1. Ni3CdB2 [C2/m, no. 12]: the RPA on the rivals' mixture (on r2SCAN's orbitals) energy above the mixture of competing phases (RPA) 35 meV/atom
2. Mg5CdS6 [C2/m]: the RPA on the rivals' mixture (on r2SCAN's orbitals) energy above the mixture of competing phases (RPA) 26 meV/atom